DFT results

| Formula | Symmetry | Method | TDDFT principal electron energy-loss peak position [eV] |
|---|---|---|---|
| orthorhombic Ca3GdTe4 (calcium gadolinium telluride) | #47 | time-dependent r²SCAN | 14.8 |